First-principles data

Zn₂₄S₂₃ (space group Pm) | LDA | theoretical least direct gap: 2.03 eV